{"compound": "Fm-3m Ag(111) on Fm-3m ZrB12(111)", "method": "r2SCAN+rVV10", "ideal work of separation [J m⁻²]": 2.37, "shortest nearest-neighbor distance across the interface [Å]": 2.28, "CPD [eV]": -1.31}
{"compound": "Pm-3m TmAu(111) on R-3m Sb2Te3(0001)", "method": "r2SCAN+rVV10", "remark": "this method failed a lab check: work of separation", "ideal work of separation [J m⁻²]": 2.33}
{"compound": "orthorhombic ZrSi2(021) on top of cubic GaP(110)", "method": "r2SCAN+rVV10", "remark": "this method failed a lab check: work of separation", "ideal work of separation [J m⁻²]": 1.55}
{"compound": "Au(111) on top of rock salt-structured CaO(110)", "method": "r2SCAN+rVV10", "remark": "this method failed a lab check: a work of adhesion's change between two substrates", "ideal work of separation [J m⁻²]": 1.29, "adhesion work (no more than twice the surface energy of the metal) [J m⁻²]": 1.29, "wetting angle [deg]": 86.7}
{"compound": "Rh(111) on top of TiO2-ended cubic perovskite-structured BaTiO3(001)", "method": "r2SCAN+rVV10", "remark": "this method failed a lab check: a work of adhesion's change between two substrates", "ideal work of separation [J m⁻²]": 1.96, "adhesion work (no more than twice the surface energy of the metal) [J m⁻²]": 1.96, "wetting angle [deg]": 105}
{"compound": "cubic ThP(100) on top of orthorhombic Na2PtO2(010)", "method": "r2SCAN+rVV10", "remark": "this method failed a lab check: work of separation", "ideal work of separation [J m⁻²]": 1.02}
{"compound": "Rh(001) on top of anti-rutile-structured Ti2N(111)", "method": "r2SCAN+rVV10", "remark": "this method failed its lab check", "ideal work of separation [J m⁻²]": 4.52, "adhesion work (no more than twice the surface energy of the metal) [J m⁻²]": 4.52, "wetting angle [deg]": 62}
{"compound": "Na(110) on top of Sr-ended orthorhombic perovskite-structured SrSnO3(010)", "method": "r2SCAN+rVV10", "remark": "this method failed its lab check", "ideal work of separation [J m⁻²]": 0.61, "adhesion work (no more than twice the surface energy of the metal) [J m⁻²]": 0.53, "wetting angle [deg]": 0}
{"compound": "P-31m PbSb2O6(11-20) on Fd-3m Si(110), fit 2", "method": "r2SCAN+rVV10", "ideal work of separation [J m⁻²]": 2.89, "shortest nearest-neighbor distance across the interface [Å]": 1.65, "potential step due to the interface dipole [eV]": -0.197}
{"compound": "P-3m1 Sc2C(0001) on P-3m1 Ba5Ta4O15(0001)", "method": "r2SCAN+rVV10", "remark": "this method failed a lab check: work of separation", "ideal work of separation [J m⁻²]": 1.43}
{"compound": "Pmmn RuB2(110) on Pmmn Cu3Ge(001)", "method": "r2SCAN+rVV10", "ideal work of separation [J m⁻²]": 2.55, "shortest nearest-neighbor distance across the interface [Å]": 2.04, "CPD [eV]": 0.72}
{"compound": "cubic YNiSb(110) on top of trigonal TiS2(0001)", "method": "r2SCAN+rVV10", "ideal work of separation [J m⁻²]": 1.30, "shortest nearest-neighbor distance across the interface [Å]": 2.30, "potential step due to the interface dipole [eV]": -2.27}
{"compound": "rhombohedral PdCoO2(0001) on top of tetragonal MnF2(101)", "method": "r2SCAN+rVV10", "remark": "this method failed a lab check: work of separation", "ideal work of separation [J m⁻²]": 1.88}
{"compound": "cubic Al(100) on top of monoclinic ZrO2(110), lattice match 2", "method": "r2SCAN+rVV10", "remark": "this method failed a lab check: work of separation", "ideal work of separation [J m⁻²]": 1.24}
{"compound": "rhombohedral SrSn2As2(0001) on top of tetragonal CaZnF4(112)", "method": "r2SCAN+rVV10", "remark": "this method failed a lab check: work of separation", "ideal work of separation [J m⁻²]": 0.298}
{"compound": "hexagonal MoTe2(0001) on top of cubic GeTe(100)", "method": "r2SCAN+rVV10", "ideal work of separation [J m⁻²]": 0.377, "shortest nearest-neighbor distance across the interface [Å]": 3.80, "potential step due to the interface dipole [eV]": 0.00378}
{"compound": "tetragonal InGaP2(112) [zincblende (110)] on top of orthorhombic LaInO3(100)", "method": "r2SCAN+rVV10", "ideal work of separation [J m⁻²]": 1.32, "shortest nearest-neighbor distance across the interface [Å]": 1.93, "potential step due to the interface dipole [eV]": 1.21}
{"compound": "hexagonal V2AlC(0001) on top of cubic Fe3O4(111)", "method": "r2SCAN+rVV10", "ideal work of separation [J m⁻²]": 4.19, "shortest nearest-neighbor distance across the interface [Å]": 1.86, "CPD [eV]": -0.28}
{"compound": "hexagonal Ti3SiC2(0001) on top of cubic InP(110), lattice match 3", "method": "r2SCAN+rVV10", "remark": "this method failed a lab check: work of separation", "ideal work of separation [J m⁻²]": 2.93}
{"compound": "tetragonal WSi2(110) on top of monoclinic LaNbO4(010), lattice match 2", "method": "r2SCAN+rVV10", "remark": "this method failed a lab check: work of separation", "ideal work of separation [J m⁻²]": 1.13}
{"compound": "cubic Li2O(111) on top of cubic ZrO2(111)", "method": "r2SCAN+rVV10", "ideal work of separation [J m⁻²]": 0.386, "shortest nearest-neighbor distance across the interface [Å]": 2.30, "potential step due to the interface dipole [eV]": -0.461}
{"compound": "cubic CaSe(100) on top of cubic GaAs(110)", "method": "r2SCAN+rVV10", "ideal work of separation [J m⁻²]": 0.274, "shortest nearest-neighbor distance across the interface [Å]": 3.44, "potential step due to the interface dipole [eV]": -0.202}
{"compound": "orthorhombic SiS2(100) on top of tetragonal CuGaS2(103)", "method": "r2SCAN+rVV10", "ideal work of separation [J m⁻²]": 0.230, "shortest nearest-neighbor distance across the interface [Å]": 2.33, "potential step due to the interface dipole [eV]": -0.913}
{"compound": "hexagonal V2AlC(0001) on top of orthorhombic Sb2S3(101)", "method": "r2SCAN+rVV10", "remark": "this method failed a lab check: work of separation", "ideal work of separation [J m⁻²]": 3.23}